Computed values

We ran r2SCAN on Sr4Zn2In in R-3m and found that its unit cell volume (hexagonal axes) is 733.5 Å³ and its number of formula units Z is 3.
When GaPtZr2 in P21/m is calculated with r2SCAN, the conventional cell volume (Z = 2) is 154.9 Å³.